{"compound": "orthorhombic Au₂PdSr₃", "space_group": "No. 65", "method": "r2SCAN", "E above hull [meV atom⁻¹]": 66, "cohesive energy [eV atom⁻¹]": 3.42, "DOS at EF [per eV per atom]": 0.54, "γ_bare [mJ/(mol K²)]": 7.68, "ρ_calc [g cm⁻³]": 7.87, "formation energy E_f calculated with spin–orbit coupling (SOC) [eV atom⁻¹]": -0.690}
{"compound": "monoclinic Mo₂AsS₂", "space_group": "No. 11", "method": "r2SCAN", "E above hull [meV atom⁻¹]": 42, "cohesive energy [eV atom⁻¹]": 4.68, "DOS at EF [per eV per atom]": 0.32, "γ_bare [mJ/(mol K²)]": 3.80, "ρ_calc [g cm⁻³]": 6.37}
{"compound": "SbAs3", "space_group": "R3m", "method": "r2SCAN+rVV10", "E above hull [meV atom⁻¹]": 24, "cohesive energy [eV atom⁻¹]": 2.98, "DOS at EF [per eV per atom]": 0.09, "γ_bare [mJ/(mol K²)]": 0.84, "ρ_calc [g cm⁻³]": 6.03, "formation energy E_f calculated with spin–orbit coupling (SOC) [eV atom⁻¹]": 0.019}
{"compound": "orthorhombic BePa₂Si₃", "space_group": "No. 25", "method": "r2SCAN", "E above hull [meV atom⁻¹]": 4, "cohesive energy [eV atom⁻¹]": 5.61, "DOS at EF [per eV per atom]": 0.80, "γ_bare [mJ/(mol K²)]": 11.34, "ρ_calc [g cm⁻³]": 8.63, "formation energy E_f calculated with spin–orbit coupling (SOC) [eV atom⁻¹]": -0.547}
{"compound": "tetragonal RuPdBa₂O₆", "space_group": "No. 87", "method": "r2SCAN", "E above hull [meV atom⁻¹]": 66, "cohesive energy [eV atom⁻¹]": 4.96, "DOS at EF [per eV per atom]": 0.32, "γ_bare [mJ/(mol K²)]": 7.6, "ρ_calc [g cm⁻³]": 6.87}
{"compound": "SrRhZn2", "space_group": "R-3m", "method": "r2SCAN", "E above hull [meV atom⁻¹]": 17, "cohesive energy [eV atom⁻¹]": 2.94, "DOS at EF [per eV per atom]": 0.42, "γ_bare [mJ/(mol K²)]": 3.92, "ρ_calc [g cm⁻³]": 6.15}
{"compound": "tetragonal SnCoSr₂O₆", "space_group": "No. 123", "method": "r2SCAN+U", "E above hull [meV atom⁻¹]": 74, "DOS at EF [per eV per atom]": 0.05, "γ_bare [mJ/(mol K²)]": 1.2, "ρ_calc [g cm⁻³]": 6.01, "formation energy E_f calculated with spin–orbit coupling (SOC) [eV atom⁻¹]": -2.182}
{"compound": "triclinic Au₃Cu₂Pt₂", "space_group": "No. 2", "method": "r2SCAN", "E above hull [meV atom⁻¹]": 79, "cohesive energy [eV atom⁻¹]": 4.23, "DOS at EF [per eV per atom]": 0.33, "γ_bare [mJ/(mol K²)]": 5.39, "ρ_calc [g cm⁻³]": 17.17, "formation energy E_f calculated with spin–orbit coupling (SOC) [eV atom⁻¹]": -0.031}